| Crystal | Space group | Functional | Result |
|---|---|---|---|
| Sc₂Zn₃Si | Fmmm | vdW-DF-C09 | volume of the conventional unit cell 781.6 Å³; number of atoms in the cell 48 |
| Ba₂Pd₃SiZn₄ | C222 | PET-OMat-S (machine-learned potential) | volume of the conventional unit cell (Z = 2) 431.9 Å³ |
| Ca₂PtAu | Amm2 | PBEsol | unit-cell volume (Z = 2) 186.3 Å³ |
| Au₂InAsSe₄ | I4̄ | r2SCAN | cell volume V 440.8 Å³; number of formula units Z 2 |
| KCuF₂ | I4̄2d | HSE06 | volume of the unit cell (Z = 4) 262.0 Å³ |
| AuGeAs₂ | C2/m | HISS+SOC | conventional cell volume 160.2 Å³; number of formula units Z 2; volume per atom 20.02 Å³ |
| Al₃B₂N₅ | R3m | LDA | unit cell volume (hexagonal axes, 30 atoms) 255.3 Å³ |
| NaLiTe | P4/nmm | r2SCAN | unit cell volume (Z = 2) 150.0 Å³; volume per atom 25.00 Å³ |
| Hf₂VWC₄ | C2/m | LDA | cell volume V (16 atoms) 169.2 Å³ |
| LaAuO2 | R-3m | r2SCAN | unit cell volume (hexagonal axes, 12 atoms) 232.7 Å³; volume per atom 19.39 Å³ |
| sphalerite (zinc sulfide) | - | HSE06 | unit cell volume (8 atoms) 159.3 Å³ |
| SrCaIn₄Sb₂As₂ | P2₁/m | HSE06+D3 | cell volume V 547.8 Å³; number of atoms in the cell 20 |
| TiNb₃Si₈ | Cm | PBEsol | unit cell volume (Z = 2) 349.2 Å³; volume per atom 14.55 Å³ |
| Pt3Ge | C2/m | PET-MAD-S 1.6 (machine-learned potential) | cell volume (16 atoms) 248.2 Å³; volume per atom 15.51 Å³ |
| Sr₂HfPbO₆ | P2₁/c | SevenNet-0+D3(BJ) (machine-learned potential) | volume of the conventional unit cell 285.4 Å³; number of atoms in the cell 20 |
| MnCr₂TiS₆ | R3 | r2SCAN | volume of the conventional unit cell (hexagonal axes, 30 atoms) 529.8 Å³ |
| Li₃BiO₄ | I4/mmm | r2SCAN | unit cell volume (16 atoms) 158.0 Å³ |
| ordered HfGa₀.₅Al₁.₅ | R3̄m | r2SCAN | unit cell volume (hexagonal axes) 303.8 Å³; number of atoms in the cell 18 |
| LiTl₂MnI₆ | P1̄ | r2SCAN+U+rVV10 | cell volume V 354.2 Å³; number of atoms in the cell 10; volume per atom 35.42 Å³ |
| Ho₃ScO₆ | R3̄ | r2SCAN | unit-cell volume (hexagonal axes, 60 atoms) 831.6 Å³ |
| CsGaP | Immm | r2SCAN+rVV10 | conventional cell volume (Z = 4) 385.1 Å³ |
| GaAlSiO | P3m1 | MACE-MPA-0 (machine-learned potential) | unit cell volume (4 atoms) 74.18 Å³ |
| Li2MgGeSe3S | P1 | r2SCAN | cell volume V 188.0 Å³; number of atoms in the cell 8 |
| monoclinic HfO2 | P21/c | MACE-MPA-0 (machine-learned potential) | conventional cell volume 141.0 Å³; number of atoms in the cell 12 |